DFT results

Compound	Symmetry	Theory	Calculated bandgap energy [eV]
BaLa2Mn2O7	I4/mmm	r²SCAN+U	0.00
NiPtS<sub>4</sub>	No. 12	HSE06	0.00